At the DFT-r2SCAN level, a neutral Li vacancy in LiEr3Hg2 [Cmmm] (Li-rich) shows a ΔEf of 0.81 eV.
At the HSE06+D3 level, Sn11WS24 [R-3] shows a calculated bandgap of 1.16 eV.
According to DFT-r2SCAN, CrFe2Ni [I4/mmm] has a DOS at the Fermi level of 0.54 per eV per atom.
According to r2SCAN+U+rVV10, CuTcBr6 [C2/m] has an E above hull of 35 meV/atom and a ρ_calc of 4.95 g/cc.
According to r2SCAN+rVV10, MoSe2(0001) [P63/mmc] covered by RuTe2(111) [Pa-3] has a work of separation of 0.40 J/m^2, a shortest nearest-neighbor distance across the interface of 3.45 Å and a dipole potential step across the interface of 0.04 eV.
According to DFT-HSE06, CaZrP2 [R-3m] has a calculated bandgap of 0.00 eV.
At the DFT-r2SCAN level, Ba3Rh4Zn4 [I-43m] shows a 11 component of the elastic stiffness tensor in Voigt notation of 106 GPa, a 12 component of the elastic stiffness tensor in Voigt notation of 55.0 GPa and a 44 component of the elastic stiffness tensor in Voigt notation of 36.9 GPa.
According to DFT-r2SCAN, RaCe2EuO6 [Pmc21] has a principal component of the electric field gradient at the radium site of -18.9 ×10²¹ V/m² and a ηQ(Ra) of 0.94.